compound, symmetry, theory, remark, net moment per formula unit [μB]
VRb4S4, P-43m, HSE06, another spin order may be lower, 1.00
LaSbO, P21/m, r2SCAN, -, 0.00
NbAuMnS4, P3m1, HSE06+D3, the magnetic order is undecided, 0.00
Ho2MgHfO6, P21/c, r2SCAN, 4f moments left out, 0.00
ZnAuSr2, Amm2, r2SCAN+rVV10, -, 0.00
InZn2Y6, Immm, r2SCAN, -, 0.00
LiMnC2O6, R-3, WC, another spin order may be lower, 4.0
RuKO3, P21/c, optB86b-vdW, doubtful, 0.2
RhLi4H4F, I4/m, r2SCAN, -, 0.00
Ir2CoNb, Cmcm, r2SCAN, -, 0.00
AuCoSr4, P4/mmm, HSE06, another spin order may be lower, 1.79
Be2OsC6N6, Immm, r2SCAN, -, 0.00